First-principles data

Crystal; Symmetry; Theory; Self-consistent anisotropy constant K in r2SCAN [MJ/m³]; Self-consistent anisotropy energy per magnetic atom in r2SCAN [meV]
FeIr₄; I4/m; r2SCAN with spin-orbit coupling, self-consistent; 2.10; 0.907
Fe₉Pd₉Pt₈; P4/m; r2SCAN with spin-orbit coupling, self-consistent; 4.07; 1.047